Simulation summary

Calculations on CeNi2P2 (No. 139) with r2SCAN yield a net magnetic moment of 0.00 μB/atom.